Simulation summary

- Al2Si2O7 in C2/c, No. 15: r²SCAN's bands fitted to HSE06's (with spin-orbit coupling) band gap of the bands used, in HSE06 with spin-orbit coupling 7.19 eV
- Cu5FeO8 in F-43m, No. 216: r²SCAN+U net moment 0.21 μB per atom